| Compound | Space group | Method | min. optical phonon freq. at Γ (imag. as negative) [cm^-1] |
|---|---|---|---|
| TiNb2TaC3 | R3m | DFT-PBEsol | 85.27 |
| tetragonal Zn3WN4 | I-42m, no. 121 | DFT-PBEsol | 140.6 |